At the EAM (force field) level, rhombohedral TaMo3 [R-3m, no. 166] shows a unit-cell volume (hexagonal axes) of 193.0 Å³, a number of atoms in the cell of 12 and a volume per atom of 16.08 Å³.
According to r²SCAN+U, rhombohedral BaNiF6 (barium hexafluoronickelate(IV)) [R-3m, no. 166] has a unit cell volume (hexagonal axes, Z = 3) of 323.0 Å³ and a volume per atom of 13.46 Å³.
According to LDA, YGa2 [P6/mmm] has a cell volume (Z = 1) of 58.90 Å³.
At the r²SCAN+rVV10 level, tetragonal BaGa2Se4 [I422, no. 97] shows a conventional cell volume (Z = 2) of 399.0 Å³.
According to PET-OMAD-S (machine-learned potential), monoclinic BiAlTe3 [P21/m, no. 11] has a unit cell volume of 307.4 Å³ and a number of atoms in the cell of 10.
At the LDA level, tetragonal Cd5SeTe4 [I4/mmm, no. 139] shows a cell volume of 514.7 Å³, a number of formula units Z of 2 and a volume per atom of 25.74 Å³.
According to PBEsol, CsNaMoCl6 [P312] has a unit cell volume of 299.0 Å³ and a number of formula units Z of 1.
At the MACE-MPA-0 (machine-learned potential) level, tetragonal FeMn4Ni4 [I4/mmm, no. 139] (remark: not the ground state) shows a cell volume of 207.9 Å³, a number of atoms in the cell of 18 and a volume per atom of 11.55 Å³.
At the PET-OMat-S (machine-learned potential) level, cubic Na2CdPb [F-43m, no. 216] shows a cell volume V (16 atoms) of 424.7 Å³ and a volume per atom of 26.54 Å³.
According to r²SCAN, tetragonal Hf3Rh2C2 [I4/mmm, no. 139] has a volume of the conventional unit cell of 198.1 Å³, a number of formula units Z of 2 and a volume per atom of 14.15 Å³.
According to r²SCAN+rVV10, triclinic LaBiZnO4 [P-1, no. 2] has a unit-cell volume of 260.8 Å³ and a number of formula units Z of 2.
At the HSE06 level, orthorhombic NaSr2Ca2B3N6 [Fmmm, no. 69] shows a unit cell volume of 800.7 Å³ and a number of formula units Z of 4.
At the PET-OMat-S (machine-learned potential) level, tetragonal Al2SiS [I-42d, no. 122] shows a cell volume V of 352.6 Å³, a number of formula units Z of 4 and a volume per atom of 22.04 Å³.
According to r²SCAN+rVV10, Heusler MnIr2Al has a unit-cell volume (16 atoms) of 216.8 Å³.
At the r²SCAN level, tetragonal MgSnN2 (magnesium tin nitride) [I41/amd, no. 141] shows a volume of the conventional unit cell of 178.6 Å³, a number of formula units Z of 4 and a volume per atom of 11.16 Å³.
At the PBEsol level, orthorhombic CrW2NbC4 [Pmm2, no. 25] shows a conventional cell volume (8 atoms) of 80.44 Å³.
At the PBEsol level, cubic CaScZnGa [F-43m, no. 216] shows a volume of the unit cell (Z = 4) of 327.3 Å³.
According to LDA, rhombohedral In4AlSb5 [R3m, no. 160] has a volume of the unit cell (hexagonal axes) of 987.4 Å³, a number of formula units Z of 3 and a volume per atom of 32.91 Å³.
According to r²SCAN+D4, Bi2S2Te [I4/mmm] has a unit-cell volume (10 atoms) of 274.5 Å³.
According to r²SCAN, orthorhombic WTi2Al3 [Amm2, no. 38] has a unit-cell volume of 187.7 Å³ and a number of atoms in the cell of 12.
At the AM05 level, Sc4CuAu3 [Im-3m] shows a unit-cell volume of 291.3 Å³ and a number of formula units Z of 2.
According to r²SCAN+rVV10, tetragonal Sr5Ir4As4Br2F4 [P4/nmm, no. 129] has a cell volume of 741.0 Å³ and a number of atoms in the cell of 38.
According to r²SCAN+rVV10, Cr2Si [Pmmn] has a unit cell volume of 353.4 Å³ and a number of formula units Z of 10.
According to r²SCAN, CrVO4-type indium phosphate has a cell volume of 291.8 Å³ and a number of atoms in the cell of 24.